chalcopyrite BeGeAs2; DFT-PBEsol; lowest optical phonon frequency at Γ (imaginary shown as negative) 95.19 cm^-1; mean linear expansion coefficient α at 300 K 5.490 ppm/°C; Grüneisen parameter at 300 K 0.691; Cp at 300 K 85.44 J/(mol K); S(298.15 K) 106.56 J/(mol K)
ZrCo5Ga7 [Imm2]; DFT (r2SCAN); energy above the convex hull 45 meV atom⁻¹; cohesive energy (E_coh) 4.04 eV atom⁻¹; density of states at the Fermi level 0.48 per eV per atom; band-structure Sommerfeld coefficient γ_band 14.8 mJ/(mol K²); theoretical density 8.24 g/cc
amorphous Hf57Nb23Ti20 oxide; r2SCAN+rVV10 (remark: a learned potential made the glass); vibrational entropy S_vib at 300 K 2.32 k_B per atom; zero-point vibrational energy (ZPVE) 70.5 meV atom⁻¹
TiNb2C2 [R-3m]; r2SCAN, harmonic; upper edge divided by lower edge of the lowest-frequency gap in the r2SCAN phonon spectrum (set to 1 without a gap) 1.45; zero-point vibrational energy (ZPVE) from the r2SCAN meta-GGA 71.0 meV atom⁻¹; vib. entropy (298 K, r2SCAN) 85.0 J/(mol K)
Ta3As [I-4, No. 82]; DFT (r2SCAN); energy above the convex hull 19 meV atom⁻¹; cohesive energy (E_coh) 7.07 eV atom⁻¹; density of states at the Fermi level 0.48 per eV per atom; band-structure Sommerfeld coefficient γ_band 4.52 mJ/(mol K²); theoretical density 14.98 g/cc; spin-orbit-corrected formation energy per atom -0.400 eV atom⁻¹
Ru2WAl [P4/mmm, No. 123]; DFT (r2SCAN); energy above the convex hull 45 meV atom⁻¹; cohesive energy (E_coh) 6.45 eV atom⁻¹; density of states at the Fermi level 0.52 per eV per atom; band-structure Sommerfeld coefficient γ_band 4.92 mJ/(mol K²); theoretical density 12.29 g/cc; spin-orbit-corrected formation energy per atom -0.404 eV atom⁻¹
SiCoGe [Pnma], +2% uniaxial strain along [010], other dimensions held; PBEsol+DMFT; Sommerfeld coefficient γ 5.823 mJ/(mol K²)
Sr2CaRh2 [Immm, No. 71]; DFT (r2SCAN); energy above the convex hull 59 meV atom⁻¹; cohesive energy (E_coh) 3.55 eV atom⁻¹; density of states at the Fermi level 0.44 per eV per atom; band-structure Sommerfeld coefficient γ_band 5.15 mJ/(mol K²); theoretical density 5.24 g/cc
VCo2Ni [R-3m]; DFT (r2SCAN); 50 K vibrational entropy 3.2 J/(mol K); 100 K vibrational entropy 22.0 J/(mol K); 200 K vibrational entropy 67.2 J/(mol K); 298 K vibrational entropy 101.6 J/(mol K); 600 K vibrational entropy 167.6 J/(mol K); 1000 K vibrational entropy 218.0 J/(mol K)
Fe2O(PO4) [C2/c, No. 15]; r2SCAN+U; constant-volume heat capacity (Cv, 50 K) 18.4 J/(mol K); constant-volume heat capacity (Cv, 100 K) 57.6 J/(mol K); constant-volume heat capacity (Cv, 200 K) 110.4 J/(mol K); constant-volume heat capacity (Cv, 298 K) 140.0 J/(mol K); constant-volume heat capacity (Cv, 600 K) 176.8 J/(mol K); constant-volume heat capacity (Cv, 1000 K) 190.4 J/(mol K)
Sc2In4O9 [P-3c1, No. 165]; DFT (r2SCAN); 50 K vibrational entropy 15 J/(mol K); 100 K vibrational entropy 64 J/(mol K); 200 K vibrational entropy 184 J/(mol K); 298 K vibrational entropy 291 J/(mol K); 600 K vibrational entropy 520 J/(mol K); 1000 K vibrational entropy 704 J/(mol K)
MoIrCo6 [P4/mmm]; PBEsol+DMFT; Sommerfeld coefficient γ 58.200 mJ/(mol K²)
TaCo2Ir [P4/mmm, No. 123]; DFT (r2SCAN); energy above the convex hull 12 meV atom⁻¹; cohesive energy (E_coh) 6.45 eV atom⁻¹; density of states at the Fermi level 0.56 per eV per atom; band-structure Sommerfeld coefficient γ_band 5.32 mJ/(mol K²); theoretical density 15.67 g/cc; spin-orbit-corrected formation energy per atom -0.321 eV atom⁻¹
melt-quenched amorphous Ni52W36N12 (at.%); DFT (r2SCAN) (remark: a learned potential made the glass); density of states at the Fermi level 0.72 per eV per atom; unrenormalized Sommerfeld coefficient γ 2.0 ×10⁻⁴ k_B/K per atom
Mg12In3Al [P4/mmm]; DFT (r2SCAN); energy above the convex hull 6 meV atom⁻¹; cohesive energy (E_coh) 2.04 eV atom⁻¹; density of states at the Fermi level 0.37 per eV per atom; band-structure Sommerfeld coefficient γ_band 14.1 mJ/(mol K²); theoretical density 3.15 g/cc
HfCrAl4 [Pmma, No. 51]; DFT (r2SCAN); energy above the convex hull 255 meV atom⁻¹; cohesive energy (E_coh) 4.15 eV atom⁻¹; density of states at the Fermi level 0.39 per eV per atom; band-structure Sommerfeld coefficient γ_band 5.46 mJ/(mol K²); theoretical density 5.65 g/cc; spin-orbit-corrected formation energy per atom -0.112 eV atom⁻¹